DFT results

* CsIO4 in I41/a: r²SCAN, harmonic, at constant volume harmonic heat capacity at 298 K by r2SCAN 118.8 J/(mol K)
* Sc2RhAl3 in R-3m: r²SCAN, harmonic, at constant volume harmonic heat capacity at 298 K by r2SCAN 135.0 J/(mol K)